DFT results

At the r2SCAN+rVV10 level, TlBa6Ag3Te14 in #193 shows a cell volume V (Z = 2) of 1651 Å³.

At the PBEsol level, Na3NO4 in R3c shows a conventional cell volume (hexagonal axes, Z = 6) of 541.9 Å³.